Formula  Symmetry  Functional  Remark  Total spin moment [μB/formula unit]
Pd7Au5  C2/m, monoclinic  r²SCAN+rVV10  -  0.00
MgZrN2  I41/amd, tetragonal  DFT-PBEsol  -  0.00
KCoFeF6  P321, trigonal  PBE+U  another spin order may be lower  2.00
Ti3SnO8  P2, monoclinic  r²SCANh  -  0.00
CaCu9Ga4  I4/mcm, tetragonal  DFT-r2SCAN  -  0.00
Sr4Ru4O11  Pm, monoclinic  DFT-r2SCAN  -  8.05
VSnS4  Imma, orthorhombic  r²SCAN+rVV10  another spin order may be lower  1.1
LiSrNiF6  P-31c, trigonal  PBE+U  other calculations of this phase find no net moment  3.00
BaAl2O4  P6322  r²SCAN+rVV10  -  0.00
Mn2Pt3Ni3  P4mm, tetragonal  DFT-PBE  another spin order may be lower  9.27
cesium tin chloride (CsSnCl3)  Pna21, orthorhombic  DFT-r2SCAN  -  0.00
Fe5CoAu2N2  I4/mmm, tetragonal  DFT-PBEsol  another spin order may be lower  13.14
WReS3Te  P3m1, trigonal  DFT (LDA)  -  0.00
Ti2FeIr  Fm-3m, cubic  WC  -  0.76
cementite (iron carbide)  Pnma, orthorhombic  BEEF-vdW  -  6.0
Cs2IrOCl5  Cmcm, orthorhombic  DFT-r2SCAN  other calculations of this phase find no net moment  2.00